Computed values

AcAs in Fm-3m, temperature: 600, carriers: holes, doping: 19
functional: r²SCAN
polar phonon effective energy ħω_eff: 22 meV
longitudinal modulus CL as entered in AMSET: 118 GPa